Calculated properties

Mn2CoGe (space group P4/mmm), +3% biaxial strain in the (001) plane | PBEsol+DMFT | largest lasting moment of a d shell in the paramagnet: 2.541 μB | largest instantaneous moment of a d shell: 2.971 μB
NaSr3SiS3 (space group P-1) | DFT (r2SCAN) | density: 3.17 g/cm³ | energy above competing phases: 37 meV/atom | cohesive energy: 4.33 eV/atom
C4H7N3O (space group P2_1/c) | r2SCAN+rVV10 | energy above hull: 232 meV/atom | cohesive energy: 4.47 eV/atom | density: 1.49 g/cm³
Nb4WC2N3 (space group P-6m2), Bi on the W site (Bi_W), substituted fraction x = 1/4 | SCAN+rVV10 | density of states within about 0.4 eV of the Fermi level: 0.408 states/eV per atom
AgCuVO4 (space group Pnma) | DFT (r2SCAN) | mean electron effective mass: 29.00 m_e
Au2ZnIn2 (space group Pmmn) | DFT (r2SCAN) | volume: 20.4 Å³/atom
ScMg3Ni4 (space group P4/mmm) | DFT (r2SCAN) | interband ε2 (0.5 eV): 78 | interband ε2 (0.75 eV): 34 | interband ε2 (1 eV): 24 | interband ε2 (1.25 eV): 21 | interband ε2 (1.5 eV): 16 | interband ε2 (2 eV): 12
Ba2Au3InBi4 (space group P-4m2) | r2SCAN+rVV10 | states at the Fermi level per eV per atom of its element (Ba 5d): 0.22 | states at the Fermi level per eV per atom of its element (Au 5d): 0.091 | states at the Fermi level per eV per atom of its element (In 5s): 0.15 | states at the Fermi level per eV per atom of its element (In 5p): 0.20 | states at the Fermi level per eV per atom of its element (Bi 6s): 0.027 | states at the Fermi level per eV per atom of its element (Bi 6p): 0.38
Sr3P2S8 (space group P-3m1) | DFT (r2SCAN) | field gradient Vzz (P): -0.132 ×10²¹ V/m² | field gradient's asymmetry (P): 0.00
Sr6P3S (space group P2_1/c) | r2SCAN+rVV10 | plasma frequency: 0.68 eV | rms Fermi velocity: 1.74 ×10⁵ m/s | resistivity times mean free path: 222 ×10⁻¹⁶ Ω m² | lowest plasma frequency: 0.45 eV | highest plasma frequency: 0.98 eV | resistivity times mean free path along best axis: 109 ×10⁻¹⁶ Ω m²
Sr2Rh5Ga4 (space group Fmmm) | DFT (r2SCAN) | shear modulus: 44.2 GPa | Young's modulus: 116 GPa | Poisson ratio: 0.32 | density: 7.71 g/cm³ | hydrostatic bulk modulus: 103 GPa | universal anisotropy index: 0.39
ScWN3 (space group R3c), Mg on Sc's site | r2SCAN with HSE06 band edges | transition level above valence band (+3/-1): 1.03 eV | transition level below conduction band (+3/-1): 1.41 eV
GdYFe2O6 (space group Pmc2_1) | DFT (r2SCAN) | density: 6.65 g/cm³ | energy above competing phases: 1 meV/atom | cohesive energy: 6.23 eV/atom
cubic SnTe₃O₈ (space group Ia3̄), erbium substituting for tellurium, under the most favorable growth conditions for the defect | r2SCAN with HSE06 band edges (remark: further charges may be stable) | formation energy with Fermi level in mid gap: 1.79 eV
Ir2CoAl3 (space group P4/mmm) | DFT-PBEsol (remark: without LO-TO splitting) | highest zone-center phonon frequency: 433 cm-1
Al2Te3 (space group P-3m1) | r2SCAN+rVV10 | density: 4.39 g/cm³ | energy above competing phases: 34 meV/atom | cohesive energy: 3.48 eV/atom; vs experiment: Al2Te3 (hexagonal): density = 4.5 g/cm³ (298 K); Al2Te3 (phase not stated): cohesive energy = 3.36 eV per atom (heats of formation)